First-principles data

PBEsol predicts that RhBaO6I (P312) (remark: doubtful: two programs disagree under PBEsol) has a cell volume (Z = 1) of 139.9 Å³.
PBE+D3(BJ) gives lanthanum aluminum germanide (LaAlGe) (I41md) a unit cell volume of 273.7 Å³ and a number of atoms in the cell of 12.
r2SCAN gives GeHfO3 (Amm2) a cell volume V (10 atoms) of 137.1 Å³.
RPBE gives Au8CuAg3 (C222) a unit cell volume (24 atoms) of 467.4 Å³.
PET-OMAD-S (machine-learned potential) predicts that ordered Sc0.8Al0.2N (I4/mmm) has a conventional cell volume of 213.1 Å³ and a number of atoms in the cell of 20.
r2SCAN+U gives Mn2CoO5 (Pm) a conventional cell volume (64 atoms) of 637.4 Å³ and a volume per atom of 9.960 Å³.
r2SCAN predicts that Rb3PtO4 (I4/mmm) has a cell volume of 321.9 Å³ and a number of formula units Z of 2.
r2SCAN predicts that Zn3Pt2Sc3 (P-62m) has a unit cell volume of 145.0 Å³ and a number of atoms in the cell of 8.